Simulation summary

Compound & Symmetry & Case & Theory & Remark & Specific surface energy [J/m²] \\
\hline
TiVN2(101) surface & #59 & - & r²SCAN & - & 2.02 \\
HfNiGe(010) surface & #62 & 7.7 Å thin film & HSE & doubtful: it includes the strain energy of another functional's geometry & 2.36 \\
B2SO6(21-31) surface & #155 & - & r2SCAN+rVV10 & - & 0.24 \\
Zr3Ag4Zn2(130) surface & #66 & - & r2SCAN+rVV10 & - & 2.01 \\
W7Mo(01-12) surface & #166 & - & r²SCAN & - & 3.46 \\
V5Si3 & I4/mcm & (101) surface, 10.4 Å film & HSEsol & doubtful: it includes the strain energy of another functional's geometry & 2.66 \\
C15 GdAl2(331) surface & - & - & r²SCAN & - & 1.39 \\
Co2RuAl(311) surface & #225 & - & r²SCAN & - & 2.68 \\
Ga3N2P & P3m1 & (11-20) surface, 8.5 Å film & LDA & doubtful: it includes the strain energy of another functional's geometry & 0.88 \\
V2C & Pbcn & (102) surface & LDA & - & 3.60 \\
Ni5AlP & P4/mmm & (113) surface, no spin & r²SCAN & - & 2.27 \\
Mn22GaB6(121) surface & #44 & - & r²SCAN & - & 2.01 \\